DFT results

Task: estimate the r²SCAN result for CaNi2As2 in #139.
Answer: V/N 16.3 Å^3/atom

Task: estimate the r2SCAN+rVV10 result for Na2Hg2TeSe in #12.
Answer: V/N 29.1 Å^3/atom

Task: estimate the PBEsol result for Zn3GaAl4 in #166.
Answer: V/N 15.6 Å^3/atom

Q: What does r²SCAN give for IrO3 in #167?
A: The V/N is 10.6 Å^3/atom.

Task: estimate the PBEsol result for ordered GaP0.8Sb0.2 in #44 (+1% biaxial strain in the (100) plane).
Answer: V/N 21.9 Å^3/atom

Task: estimate the PBEsol result for Mg3Pt3Ga2 in #71.
Answer: V/N 15.4 Å^3/atom

Q: What does WC give for MgCdZn2Te4 in #111?
A: The V/N is 30.6 Å^3/atom.

Task: estimate the r²SCAN result for ZrNiSi in #12.
Answer: V/N 14.9 Å^3/atom